{"formula": "RhSc3O", "sg": "Cmcm", "case": "Cl_i defect", "xc": "r²SCAN", "difference in total cell magnetic moment (with minus without one interstitial Cl atom) [Bohr magnetons]": 0.00}